DFT results

TiTaO4 (Cmmm)
functional: r2SCAN+U
density: 7.07 g/cm³